Simulation summary

SevenNet-0 (machine-learned potential) predicts that zincblende indium bismuthide has a unit cell volume (8 atoms) of 321.4 Å³.
r2SCAN+rVV10 predicts that NbBaO3 (space group Cmcm, No. 63) has a unit cell volume of 289.6 Å³ and a number of formula units Z of 4.
PET-OMAD-S (machine-learned potential) gives BaLi4N2 (space group I4_1/amd, No. 141) a unit cell volume of 409.2 Å³ and a number of formula units Z of 4.
PBE+D3(BJ) gives MoWS2Se2 (space group P3m1, No. 156) a unit cell volume of 111.3 Å³ and a number of formula units Z of 1.
DFT (PBE) gives ScGaO3 (space group R3c) a unit cell volume (hexagonal axes, 30 atoms) of 331.4 Å³.
PET-OMat-S (machine-learned potential) predicts that Hg2SSe (space group R3m, No. 160) has a unit cell volume (hexagonal axes) of 346.4 Å³, a number of formula units Z of 3 and a volume per atom of 28.87 Å³.
SevenNet-0 (machine-learned potential) predicts that Sr5Te2S2Se (space group C2/m, No. 12) has a unit cell volume of 652.1 Å³ and a number of formula units Z of 2.
HSE06+D3 gives TiGeBr6 (space group R-3) a unit cell volume (hexagonal axes, 24 atoms) of 645.1 Å³ and a volume per atom of 26.88 Å³.